First-principles data

We ran r2SCAN meta-GGA on Zr3Hf3GeSb2 (P-62m) and found that its mean Bader charge (Hf) is 0.91 e, its mean Bader charge (Zr) is 1.01 e, its mean Bader charge (Ge) is -2.00 e and its mean Bader charge (Sb) is -1.88 e. When ThLiKTe3 (P21/m) is calculated with r2SCAN+rVV10, the mean Bader charge (K) is 0.82 e, the mean Bader charge (Li) is 0.87 e, the mean Bader charge (Th) is 2.05 e and the mean Bader charge (Te) is -1.25 e. We ran r2SCAN+rVV10 on C3H6K2N10O4 (P-1) and found that its mean Bader charge (K) is 0.88 e, its mean Bader charge (C) is 1.21 e, its mean Bader charge (O) is -1.12 e, its mean Bader charge (N) is -0.46 e and its mean Bader charge (H) is 0.61 e. When AgPdTe (F-43m) is calculated with r2SCAN meta-GGA, the mean Bader charge (Ag) is 0.19 e, the mean Bader charge (Pd) is -0.21 e and the mean Bader charge (Te) is 0.02 e.